First-principles data

Sr3MgIr8 [R3m]
functional: r2SCAN
interband ε2 (3 eV): 12
interband ε2 (5 eV): 6.3

GdAuIn [P-62m]
functional: r2SCAN
interband ε2 (3 eV): 15
interband ε2 (5 eV): 5.7

Sc2ZnGa3 [Fmmm]
functional: r2SCAN
interband ε2 (0.5 eV): 25
interband ε2 (0.75 eV): 25
interband ε2 (1 eV): 21
interband ε2 (1.25 eV): 20
interband ε2 (1.5 eV): 18
interband ε2 (2 eV): 21

CaIr2 [P6_3/mmc]
functional: r2SCAN
interband ε2 (0.5 eV): 33
interband ε2 (0.75 eV): 34
interband ε2 (1 eV): 41
interband ε2 (1.25 eV): 45
interband ε2 (1.5 eV): 39
interband ε2 (2 eV): 27

YMg2Bi2 [P-3m1]
functional: r²SCAN+rVV10
interband ε2 (0.5 eV): 4.4
interband ε2 (0.75 eV): 3.8
interband ε2 (1 eV): 13
interband ε2 (1.25 eV): 9.0
interband ε2 (1.5 eV): 6.2
interband ε2 (2 eV): 12

Sr2In2Sn [C2/m]
functional: r2SCAN
interband ε2 (0.5 eV): 16
interband ε2 (0.75 eV): 19
interband ε2 (1 eV): 17
interband ε2 (1.25 eV): 20
interband ε2 (1.5 eV): 20
interband ε2 (2 eV): 19

Ta3Mo5 [P2/m]
functional: r2SCAN
interband ε2 (3 eV): 23
interband ε2 (5 eV): 20

BaAgAu2Sn [I-4m2]
functional: r2SCAN
interband ε2 (3 eV): 6.5
interband ε2 (5 eV): 5.4